DFT results

Crystal, Space group, Method, Remark, Result
amorphous Ge38S32Te30, -, r²SCAN+rVV10, a learned potential made the glass, density 4.321 g/cm³; Young's modulus 22.997 GPa; mean coordination 2.743; mean bond length 2.457 Å; formation energy -0.103 eV/atom
C4Nb3Ta5, Pm, r2SCAN, -, density 12.28 g/cm³; energy above competing phases 2 meV/atom; cohesive energy 8.12 eV/atom; states at Fermi level 0.19 per eV per atom
BeMgPb4S6, Cm, HSE06, -, density 5.545 g/cm³; mean distance to the nearest neighbour 2.392 Å; lattice constant a 6.204 Å; lattice constant b 16.83 Å; lattice constant c 6.050 Å; β of the conventional cell 90.38 °
AgBaNaS4Ti, I-4, PBEsol, -, density 3.862 g/cm³; mean distance to the nearest neighbour 2.480 Å; lattice constant a 6.921 Å; lattice constant c 7.975 Å; mean distance from the Ti site to its 4 nearest neighbours 2.264 Å